First-principles data

[r²SCAN+rVV10] C₁₁H₉CdN₇O₄ in P1̄, #2: mean net atomic charge of Cd from Bader analysis = 1.34 e, mean net atomic charge of C from Bader analysis = 0.34 e, mean net atomic charge of O from Bader analysis = -0.64 e, mean net atomic charge of N from Bader analysis = -0.53 e, mean net atomic charge of H from Bader analysis = 0.13 e
[r²SCAN] CeRu₂Al₁₀ in Cmcm, #63: interband part of Im ε(ω) at a photon energy of 3 eV = 20, interband part of Im ε(ω) at a photon energy of 5 eV = 12
[HSE06] La₂Pt₂Al in Immm, #71: lowest ω_opt(Γ) (< 0 if imaginary) = 79.92 1/cm
[r²SCAN, against HSE06's band edges] rhombohedral perovskite BiAlO₃, Mn at an interstitial site (Mnᵢ): donor depth below E_c = 0.04 eV, distance of the deepest charge transition level from the closer band edge = 1.56 eV